Formula	Symmetry	Method	Mean longitudinal polar phonon [meV]
CdInAsS	R3m, No. 160	r2SCAN+rVV10 and r2SCAN	33
silicon triboride (SiB3)	Imma, No. 74	DFT-r2SCAN	43
strontium oxide (SrO)	P63/mmc, No. 194	DFT-r2SCAN	58
monoclinic double perovskite Sr2CaMoO6	-	DFT-r2SCAN	69
MgO	Fm-3m	DFT-r2SCAN	89
TiP2S6	Fdd2, No. 43	r2SCAN+rVV10 and r2SCAN	42
NaCuSe	P4/nmm, No. 129	DFT-r2SCAN	21
Ca3SnSe4	P4/mmm, No. 123	r2SCAN+rVV10 and r2SCAN	18
GaAl3As4	P-43m	DFT-r2SCAN	44
Ca5Ta4O15	P-3c1, No. 165	DFT-r2SCAN	71
Sm3SbO3	C2/m, No. 12	DFT-r2SCAN	41